## tetragonal CdCsCl₂Br (space group P4/mmm)
r²SCAN+D4 results
direction-averaged optical dielectric constant: 3.361
static refractive index n(0) averaged over directions: 1.833
extraordinary minus ordinary refractive index: 0.048

## triclinic ordered Al₀.₇₅Ga₀.₂₅O (space group P1)
r²SCAN+D3(BJ) results
direction-averaged optical dielectric constant: 3.888
static refractive index n(0) averaged over directions: 1.972

## In2Al5As4P3 (space group R3m)
DFT (PBEsol) results
remark: doubtful
direction-averaged optical dielectric constant: 9.848
static refractive index n(0) averaged over directions: 3.138

## orthorhombic CdMg₂CaO₄ (space group Cmmm), +3% (001) biaxial strain
DFT (PBEsol) results
direction-averaged optical dielectric constant: 4.176
static refractive index n(0) averaged over directions: 2.043

## Zn2Si2AsP3 (space group C2)
DFT (PBEsol) results
remark: doubtful
direction-averaged optical dielectric constant: 11.32
static refractive index n(0) averaged over directions: 3.364

## tetragonal K₂GeCl₆ (space group I4/m)
DFT (PBEsol) results
direction-averaged optical dielectric constant: 3.056
static refractive index n(0) averaged over directions: 1.748

## Na4Cl3Br (space group Pm-3m)
DFT-LDA results
direction-averaged optical dielectric constant: 2.689
static refractive index n(0) averaged over directions: 1.640
extraordinary minus ordinary refractive index: 0.000

## zinc-blende AlAs (space group F-43m), +1.5% uniaxial strain along [110]
AK13 results
direction-averaged optical dielectric constant: 7.381
static refractive index n(0) averaged over directions: 2.717
experiment: unstrained AlAs (F-43m): electronic permittivity = 8.5, refractive index = 3.18 (near the band-gap wavelength)

## tetragonal Ag₂Sc₂Sr₃O₅Se₂ (space group I4/mmm)
r2SCAN meta-GGA results
direction-averaged optical dielectric constant: 5.281
static refractive index n(0) averaged over directions: 2.298

## Ca3SrTaNbO9 (space group P3m1)
r²SCAN+D3(BJ) results
direction-averaged optical dielectric constant: 3.632
static refractive index n(0) averaged over directions: 1.906
extraordinary minus ordinary refractive index: -0.142

## Sr2GeS4 (space group P21/m)
r²SCAN+D3(BJ) results
direction-averaged optical dielectric constant: 4.548
static refractive index n(0) averaged over directions: 2.133

## wurtzite cadmium telluride, +0.75% (112̄0) biaxial strain
DFT (PBEsol) results
remark: doubtful
direction-averaged optical dielectric constant: 9.010
static refractive index n(0) averaged over directions: 3.002
experiment: CdTe (F-43m): electronic permittivity = 7.3 (single crystal, 293 K, polished on cloth, infrared reflectivity); unstrained CdTe (F-43m): refractive index = 2.84 (at 1000 nm, wavelength approximate)